crystal, space group, system, functional, result
orthorhombic Cd1 Cl1 I2 Tl1, "Pmc21, No. 26", -, r2SCAN+rVV10, volumetric mass density 5.59 g/cm3; energy above the convex hull of competing phases 57 meV/atom; cohesive energy per atom 2.47 eV per atom
orthorhombic Bi1 N1 Zr3, "Cmcm, No. 63", -, DFT (r2SCAN), incompressibility 132 GPa
normal spinel magnesium gallate, -, +1% (001) biaxial strain, WC, computed E_g^dir 2.894 eV
rhombohedral Ag1 F6 N1 O1, "R3, No. 146", -, the Bethe-Salpeter equation (on r2SCAN's bands), Bethe-Salpeter binding energy E_b of the first singlet exciton 2.615 eV; splitting between the lowest singlet and the lowest bright exciton 1288 meV; total oscillator strength density of the lowest-lying bright exciton 0.13 per nm³; lowest bright exciton oscillator strength for optimally polarised light 0.4 per nm³; exciton singlet–triplet splitting 480.2 meV
orthorhombic lanthanum vanadite, "Pnma, No. 62", -, DFT (r2SCAN), volumetric mass density 6.56 g/cm3; cohesive energy per atom 6.71 eV per atom
tetragonal Rh3 Sn1, "I4/mmm, No. 139", -, DFT (r2SCAN), incompressibility 222 GPa
rhombohedral Al2 As6 Ga5 P1, "R3m, No. 160", "Va(As)⁰ (site 1 of 6), periodic cell with 42 atoms", DFT-PBE, average outward displacement of the defect's nearest neighbors -0.175 angstrom; greatest distance moved by any host atom 0.550 angstrom
D022 vanadium trialuminide, -, "ε_[110] = +4.5%, uniaxial", DFT-PBEsol, atomic volume 14.9 A^3/atom